{"formula": "alpha-BaCu2Se2", "xc": "r²SCAN", "⟨ε_static⟩": 16.5, "mean energy ⟨ħω⟩ of the polar phonon modes [meV]": 19, "⟨ħω_ph⟩ [meV]": 14}
{"formula": "HoAsO4 (holmium arsenate)", "sg": "I41/amd, tetragonal", "case": "As(Ho), defect formation energy minimized over growth conditions", "xc": "r2SCAN with HSE06 band edges", "remark": "further charges may be stable", "formation energy at the VBM for charge state 0 [eV]": 1.39}
{"formula": "Cs2Te3", "sg": "Cmc21, orthorhombic", "xc": "r2SCAN+rVV10", "mass density [g/cm^3]": 4.83, "signed distance to the hull of all other phases (positive above) [meV/atom]": -15, "crystal binding energy relative to isolated atoms [eV atom⁻¹]": 2.74}
{"formula": "CuAsO4", "sg": "I41md", "xc": "r²SCAN", "TCW [K]": -1020}
{"formula": "SnMg2F6", "sg": "P-62m, hexagonal", "case": "-1% axial strain in the [0001] direction", "xc": "LDA", "calculated smallest direct gap [eV]": 3.877}
{"formula": "CdIr2Ge2", "sg": "I4/mmm, tetragonal", "xc": "LDA", "remark": "without LO-TO splitting", "maximum zone-center phonon frequency (no LO-TO splitting) [cm^-1]": 358}
{"formula": "In2Sn3Br8", "sg": "C2/m, monoclinic", "xc": "r2SCAN+rVV10 shifted to the HSE06 gap", "index of refraction for b-polarized light (589 nm)": 2.47, "n (λ = 589 nm, E at 33° to a)": 2.62, "refractive index at 589 nm at 33° to the c axis": 2.72}
{"formula": "AgAlTiS4", "sg": "C2", "xc": "rSCAN", "calculated smallest direct gap [eV]": 1.367}